With r²SCAN+rVV10, we obtain for OsF5 (osmium pentafluoride) [P2_1/c] a magnetic moment of 0.00 μB/atom.
With DFT (r2SCAN), we obtain for a self-trapped electron in CaIn2S4 [Cccm] a trapping energy of 0.07 eV, a level below conduction band of 0.88 eV and a distortion energy of 0.81 eV.
With DFT (r2SCAN), we obtain for BaRu2Ge2 [I4/mmm] an electrons per atom (filled shells, Ge 4p) of 2.9 and a band centre from the Fermi level (filled shells, Ge 4p) of -2.96 eV.
Calculations on ZrNbCu2Sn4 [Cmm2] (P4mm order) with SevenNet-0 (machine-learned potential) yield a volume of 20.0 Å³/atom.